crystal	space group	case	expt.	functional	remark	result
rutile GeO2	-	temperature: 300	-	DFT (r2SCAN)	-	lattice contribution to the thermal conductivity at room temperature, maximized over direction (Boltzmann equation, r2SCAN functional) 62.17 W m⁻¹ K⁻¹; lattice thermal conductivity along the least conductive direction at room temperature (r2SCAN) 38.97 W m⁻¹ K⁻¹; lattice thermal conductivity anisotropy κ_max/κ_min at room temperature (r2SCAN) 1.6; directionally averaged lattice thermal conductivity κ_l at room temperature for a monoisotopic composition (Peierls–Boltzmann equation, r2SCAN) 49.28 W m⁻¹ K⁻¹; average relative linewidth ⟨Γ/ω⟩ at room temperature from the r2SCAN phonon Boltzmann equation 0.9 %; Λ at κ_cum/κ_L = 0.5 (r2SCAN phonon BTE, 300 K) 62.0 nm
Be1 La2 O4	#62	-	-	DFT (r2SCAN)	-	enthalpy of formation -3.35 eV/atom
blue gold (AuIn2)	-	-	a = 6.51 Å (CaF2 type), density = 10.3 g/cm³	DFT-PBEsol	-	lattice parameter a 6.534 angstrom; D_calc 10.16 g cm⁻³; average nearest-neighbor distance 2.829 angstrom; minimum first-shell coordination distance d_min of Au 2.829 angstrom; longest Au bond length in the first coordination shell 2.829 angstrom
Co3 Fe1	#47	-	-	DFT-PBEsol	-	enthalpy of formation 0.03 eV/atom
Hf1 S3 Se1 Zr1	#6	ultrathin sheet, 2-layer	-	PBE+D3(BJ)	-	energy of cleavage 0.42 J m-2
HgS	Cmcm	-	HgS (F-43m): cohesive energy = 95 kcal/mol, or 2.06 eV per atom (four-coordinate structure); HgS (cinnabar, P3121): density = 8.09 g/cm³	r2SCAN+rVV10	-	D_calc 7.47 g cm⁻³; E_hull (compound itself excluded from the hull) 51 meV per atom; cohesive energy 2.10 eV/atom
Nb1 W3	#221	-	-	PET-MAD-S 1.6 (machine-learned potential)	without LO-TO splitting	ω_max(Γ) 258 cm⁻¹
CoF3	C2	-	CoF3 (R-3c): cohesive energy = 3.77 eV per atom (heats of formation); CoF3 (phase not stated): density = 3.88 g/cm³ (hexagonal crystals)	DFT (r2SCAN)	-	D_calc 3.57 g cm⁻³; E_hull (compound itself excluded from the hull) 38 meV per atom; cohesive energy 3.96 eV/atom
N1 Sr2	#164	-	-	PBEsol, harmonic	-	lowest zone-centre optic phonon wavenumber calculated with PBEsol (negative when imaginary) 101 cm⁻¹; highest Γ-point phonon frequency without LO-TO splitting (PBEsol) 359 cm⁻¹; min ω_ph(q) over cell-doubling q (PBEsol, < 0 if imaginary) 9 cm⁻¹; PBEsol frequency of the most unstable phonon mode (negative, or 0 if no mode is unstable) 0 cm⁻¹; maximum phonon frequency (PBEsol) 404 cm⁻¹; centroid of the PBEsol phonon density of states 178 cm⁻¹
vacancy-ordered double perovskite Cs2PdBr6	-	-	-	r2SCAN+rVV10, averaged at 300 K	-	direction-averaged hole mass 1.654 m0
alpha-Bi2O2(SeO3)	#39	-	-	hybrid DFT (HSE06)	-	theoretical smallest direct band-gap energy E_g,dir 4.23 eV; theoretical band-gap energy (incl. SOC) 3.72 eV
orthorhombic TlTcO4	Pnma	-	-	DFT (r2SCAN)	-	enthalpy of formation -1.46 eV/atom